DFT results

Compound  Symmetry  Method  Result
LiY₂Si₂  P4/mbm  r2SCAN+rVV10  cell volume V 213.7 Å³; number of atoms in the cell 10
ZnPtTb  Pnma  GGA-PBE  cell volume V 238.7 Å³; number of atoms in the cell 12; volume per atom 19.89 Å³
YAuNi  Imma  GGA-PBEsol  cell volume V (Z = 4) 210.0 Å³; volume per atom 17.50 Å³
MoSiC₂  P6₃mc  r²SCAN  cell volume V 93.07 Å³; number of atoms in the cell 8
half-Heusler BiMgLi  F4̄3m  optB88-vdW  cell volume V (Z = 4) 316.3 Å³
TaMnO₄  P2/c  PET-OMat-S (machine-learned potential)  cell volume V 136.6 Å³; number of atoms in the cell 12; volume per atom 11.39 Å³
CdZnSe2  P3m1  GGA-PBEsol  cell volume V 100.4 Å³; number of atoms in the cell 4; volume per atom 25.10 Å³
Cd₂SeTe  P4̄m2  Stillinger-Weber (force field)  cell volume V (4 atoms) 122.9 Å³
Ga2N  P3m1  r²SCAN  cell volume V (78 atoms) 1061 Å³
B1 rubidium iodide  -  r²SCAN  cell volume V 405.3 Å³; number of formula units Z 4; volume per atom 50.66 Å³
Cd₆S₂Se₃Te  P31m  Stillinger-Weber (force field)  cell volume V (Z = 1) 331.6 Å³
IrMoO5  Cmc21  r2SCAN+rVV10  cell volume V (Z = 4) 319.8 Å³
Sn₅S₂Se₈  C2/m  HSE06+D3  cell volume V 782.0 Å³; number of formula units Z 2
CZTSe  I4̄2m  rev-vdW-DF2  cell volume V 376.0 Å³; number of atoms in the cell 16
CrCuRbS₃  Cmcm  r²SCAN  cell volume V (Z = 4) 504.2 Å³; volume per atom 21.01 Å³
titania(B)  C2/m  vdW-DF-cx  cell volume V (Z = 8) 285.9 Å³; volume per atom 11.91 Å³